Task: estimate the r2SCAN result for FeSi-type osmium monosilicide (P2$_1$3).
Answer: volume of the conventional unit cell 107.7 Å³ and number of formula units Z 4

Q: What does r2SCAN give for Li2ThPb (Fm-3m)?
A: The unit cell volume is 343.0 Å³ and the number of atoms in the cell is 16.